Simulation summary

With r2SCAN+SOC, we obtain for orthorhombic Ca3SbP (Pmmn) a SOC-induced valence-band spin splitting of 0.00 meV, a spin-splitting coefficient αVB of 0.00 eV Å, a SOC-induced conduction-band spin splitting of 0.00 meV and a spin-splitting parameter α of the conduction band of 0.00 eV Å.